DFT results

r2SCAN+rVV10 with the RPA's correction gives a neutral missing copper atom in sulvanite-type copper tantalum telluride a RPA-corrected E$_f$(V_Cu) of 1.22 eV.